Calculated properties

Task: estimate the r2SCAN with HSE06 band edges result for a Li vacancy (V_Li) in Li2TaNbO6 (lithium tantalum niobium oxide) in R3 (lattice site 3a (0 0 0), growth environment most favourable for its incorporation).
Answer: formation energy with Fermi level in mid gap 0.59 eV